- FeTeO4F (C2/c, no. 15): PBE0 (remark: not the ground state) net moment 5.00 μB/formula unit
- Ba3Mg8CdP8O32 (P-3, no. 147): r²SCAN0 net moment 0.00 μB/formula unit
- BaZr2F10 (C2/c): r2SCAN net moment 0.00 μB/formula unit
- Co4Mn2GeSb (P4/mmm, no. 123): PBEsol+SOC (remark: another spin order may be lower) net moment 10.99 μB/formula unit